r2SCAN run on Au₂In₃P₅ (P4/mmm, tetragonal) finished: volume of the unit cell (Z = 1) = 210.4 Å³
rSCAN run on BCa₂Pt (R3m, rhombohedral) finished: volume of the unit cell (hexagonal axes) = 283.0 Å³, number of formula units Z = 3
r2SCAN run on InMgRh₄Zn₂ (P4/mmm, tetragonal) finished: volume of the unit cell = 115.4 Å³, number of atoms in the cell = 8, volume per atom = 14.43 Å³
r2SCAN run on barium aluminosilicate (P2₁/c, monoclinic) finished: volume of the unit cell = 748.8 Å³, number of atoms in the cell = 52, volume per atom = 14.40 Å³
r2SCAN+U run on AlCoFeO₄ (Imma, orthorhombic) finished: volume of the unit cell = 282.2 Å³, number of atoms in the cell = 28
r2SCAN run on AlSc₂Zn (Fm3̄m, cubic) finished: volume of the unit cell = 303.0 Å³, number of atoms in the cell = 16
r2SCAN run on HgO₇S₂ (P2₁/c, monoclinic) finished: volume of the unit cell (Z = 4) = 563.6 Å³, volume per atom = 14.09 Å³
PET-MAD-S 1.6+D3(BJ) (machine-learned potential) run on C₁₄H₄I₆N₄ (P1̄, triclinic) finished: volume of the unit cell = 519.9 Å³, number of formula units Z = 1, volume per atom = 18.57 Å³
r2SCAN+rVV10 run on S₄Tm₃ (Cmmm, orthorhombic) finished: volume of the unit cell = 312.6 Å³, number of atoms in the cell = 14, volume per atom = 22.33 Å³
BEEF-vdW run on iron trigallide (P4₂/mnm, tetragonal) finished: volume of the unit cell (16 atoms) = 263.2 Å³
WC run on SnTa₃ (Pm3̄m, cubic) finished: volume of the unit cell (4 atoms) = 73.33 Å³, volume per atom = 18.33 Å³
r2SCAN run on bismuth phosphate (I4₁/a, tetragonal) finished: volume of the unit cell = 282.0 Å³, number of formula units Z = 4, volume per atom = 11.75 Å³
PET-OMat-S (machine-learned potential) run on AlGaO₃ (R3c, rhombohedral) finished: volume of the unit cell (hexagonal axes) = 281.5 Å³, number of atoms in the cell = 30, volume per atom = 9.383 Å³
r2SCANh run on AlCaLiN₂ (P2₁/c, monoclinic) finished: volume of the unit cell (Z = 4) = 226.4 Å³, volume per atom = 11.32 Å³
r2SCAN+rVV10 run on Ag₂BaS₂ (P3̄m1, trigonal) finished: volume of the unit cell = 118.2 Å³, number of atoms in the cell = 5
SevenNet-l3i5 (machine-learned potential) run on Cu2MnGeS4 (Pmn21) finished: volume of the unit cell = 308.3 Å³, number of atoms in the cell = 16
SevenNet-l3i5 (machine-learned potential) run on Ba2CdSb2 (Cmc21) finished: volume of the unit cell (20 atoms) = 796.0 Å³
r2SCAN+U run on AgF₃₀Fe₉Ni (P1̄, triclinic) finished: volume of the unit cell = 558.8 Å³, number of formula units Z = 1, volume per atom = 13.63 Å³
r2SCAN run on Al₄AuCo₃ (P4/mmm, tetragonal) finished: volume of the unit cell = 101.2 Å³, number of atoms in the cell = 8, volume per atom = 12.65 Å³
SOGGA run on Zr3Zn2In (P4/mmm) finished: volume of the unit cell = 112.6 Å³, number of formula units Z = 1
r2SCAN run on Sc3Ti3FeBiSb (P-62m) finished: volume of the unit cell (18 atoms) = 370.0 Å³
r2SCAN run on InN₂Y (Pnma, orthorhombic) finished: volume of the unit cell (16 atoms) = 221.0 Å³
MACE-MPA-0 (machine-learned potential) run on wurtzite zinc selenide (P6₃mc, hexagonal) finished: volume of the unit cell (4 atoms) = 95.23 Å³
r2SCAN run on Ge₂In₃N₈YZn₂ (C2, monoclinic) finished: volume of the unit cell (Z = 2) = 439.4 Å³, volume per atom = 13.73 Å³